crystal; symmetry; theory; formation enthalpy [eV per atom]; lab value
Cu₂Al₂Te₃S; C2; r²SCAN+rVV10; -0.5; -
NdAlO3; R-3c; BLYP; -3.4; formation enthalpy = -1794.1 kJ/mol (perovskite, 298 K)